DFT results

At the PET-MAD-S 1.6 (machine-learned potential) level, In2Au3Sb5 [R3m] shows a volume of the conventional unit cell (hexagonal axes, 30 atoms) of 934.6 Å³.
According to BEEF-vdW, AsSbTe3 [C2/m, #12] has a unit cell volume (Z = 4) of 656.0 Å³ and a volume per atom of 32.80 Å³.
According to r²SCAN, AlBe4Pd [F-43m, #216] has a cell volume of 236.9 Å³ and a number of atoms in the cell of 24.
At the r²SCAN level, Ge2Ni3Y2 [C2/m, #12] shows a cell volume (Z = 2) of 232.3 Å³ and a volume per atom of 16.59 Å³.
According to r2SCAN+U, Bi2MgMnO6 [P21/c, #14] has a volume of the conventional unit cell (Z = 2) of 233.4 Å³.
At the EAM (force field) level, Co5Fe4Ni [P4/mmm, #123] shows a unit cell volume (Z = 1) of 113.2 Å³.
According to r²SCAN, GaIn6P7 [R3m, #160] has a unit-cell volume (hexagonal axes) of 1049 Å³ and a number of formula units Z of 3.
At the LDA level, ordered Cs0.5Na0.5Cl [P4/nmm, #129] shows a conventional cell volume (8 atoms) of 238.3 Å³ and a volume per atom of 29.79 Å³.
According to PBEsol, CO2 [P3221] has a unit-cell volume of 64.47 Å³, a number of formula units Z of 3 and a volume per atom of 7.163 Å³.
At the r2SCAN+rVV10 level, SbTl [P21/c, #14] shows a volume of the unit cell (16 atoms) of 513.1 Å³.
According to r²SCAN, Ge2HfO8Sn [I-4, #82] has a unit cell volume (24 atoms) of 248.2 Å³.
According to r²SCAN, RhBO3 [R-3c] has a volume of the unit cell (hexagonal axes) of 270.3 Å³ and a number of atoms in the cell of 30.